DFT results

Heusler Fe2MnSi
functional: r2SCAN meta-GGA
remark: the crystal is unstable
exothermicity of the F2 uptake reaction: 9.90 eV per molecule